DFT results

Al<sub>2</sub>Si<sub>2</sub>S<sub>3</sub>O<sub>3</sub> in P1, no. 1 by r2SCAN (remark: doubtful: the cell and its end members may not have kept one structure) → formation energy referenced to the P-31m phases of AlSiO<sub>3</sub> and AlSiS<sub>3</sub> 119.5 meV atom⁻¹